Simulation summary

Zr4S3OH4Br4 (R3m) by rev-vdW-DF2 -> unit-cell volume (hexagonal axes, Z = 3) 842.3 Å³
In3AsS2 (Immm) by r2SCAN -> unit-cell volume 269.5 Å³, number of atoms in the cell 12, volume per atom 22.46 Å³
Li3Pt2 (R-3m) by PBE -> unit-cell volume (hexagonal axes, Z = 3) 219.8 Å³
Ca8Pd2Bi (C2/m) by r2SCAN -> unit-cell volume 699.4 Å³, number of atoms in the cell 22
CaYPt4Zn2 (P-6m2) by PBEsol -> unit-cell volume 146.5 Å³, number of atoms in the cell 8, volume per atom 18.32 Å³
Ba6RhS2Br3 (C2/m) by r2SCAN+rVV10 -> unit-cell volume 840.0 Å³, number of atoms in the cell 24
CsMgIrCl6 (P312) by PBEsol -> unit-cell volume 264.3 Å³, number of atoms in the cell 9
Zr4MnZn3 (P4/mmm) by r2SCAN -> unit-cell volume 147.9 Å³, number of formula units Z 1
indium orthovanadate-V by PBEsol -> unit-cell volume (12 atoms) 131.4 Å³
K8Na3LiP4 (Imm2) by PBEsol -> unit-cell volume 931.3 Å³, number of formula units Z 2
dimagnesium tricarbide (Mg2C3) (C2/m) by r2SCAN -> unit-cell volume 108.4 Å³, number of formula units Z 2
In3Ga4PAs6 (Cm) by PET-OMat-S (machine-learned potential) -> unit-cell volume (Z = 2) 721.4 Å³